Simulation summary

| formula | symmetry | theory | result |
|---|---|---|---|
| tetragonal Sr4AlSb4 | P42/nmc | r²SCAN+rVV10 | ρλ product along the least favorable axis 54.9 ×10⁻¹⁶ Ω m² |
| rhombohedral MgZn17In | R3m | DFT-r2SCAN | ρλ product along the least favorable axis 12.4 ×10⁻¹⁶ Ω m² |
| tetragonal CePaO4 | I41/amd | DFT-r2SCAN | ρλ product along the least favorable axis 247 ×10⁻¹⁶ Ω m²; degree of transport spin polarisation 97 % |
| orthorhombic CeIrH3 | Cmcm | DFT-r2SCAN | ρλ product along the least favorable axis 269 ×10⁻¹⁶ Ω m²; degree of transport spin polarisation -31 % |
| MgHfNb2N4 | P2/m | DFT-r2SCAN | ρλ product along the least favorable axis 22.5 ×10⁻¹⁶ Ω m² |
| LaZrPd2Sb2 | P-3m1 | DFT-r2SCAN | ρλ product along the least favorable axis 104 ×10⁻¹⁶ Ω m² |
| tetragonal CaLaRu2Sn2 | P4mm | DFT-r2SCAN | ρλ product along the least favorable axis 36.5 ×10⁻¹⁶ Ω m² |
| orthorhombic ordered ScAs0.75P0.25 | Cmmm | DFT-r2SCAN | ρλ product along the least favorable axis 61.0 ×10⁻¹⁶ Ω m² |
| monoclinic Sn4Bi | P21/c | r²SCAN+rVV10 | ρλ product along the least favorable axis 12.6 ×10⁻¹⁶ Ω m² |
| orthorhombic CaCoSi2 | Cmcm | DFT-r2SCAN | ρλ product along the least favorable axis 21.5 ×10⁻¹⁶ Ω m² |
| monoclinic SiTeSe | C2/m | r²SCAN+rVV10 | ρλ product along the least favorable axis 874 ×10⁻¹⁶ Ω m² |
| orthorhombic Sr5Pt2Ag2 | Cmce | DFT-r2SCAN | ρλ product along the least favorable axis 45.8 ×10⁻¹⁶ Ω m² |
| tetragonal MgSc3S4 | I4/mmm | DFT-r2SCAN | ρλ product along the least favorable axis 45.3 ×10⁻¹⁶ Ω m² |
| Sc7Sn3N2 | I4/mmm | DFT-r2SCAN | ρλ product along the least favorable axis 70.5 ×10⁻¹⁶ Ω m² |
| tetragonal Ni5Pt3 | P4/mmm | DFT-r2SCAN | ρλ product along the least favorable axis 8.84 ×10⁻¹⁶ Ω m²; degree of transport spin polarisation 31 % |
| tetragonal Mg3ZrCd4 | P4/mmm | DFT-r2SCAN | ρλ product along the least favorable axis 22.0 ×10⁻¹⁶ Ω m² |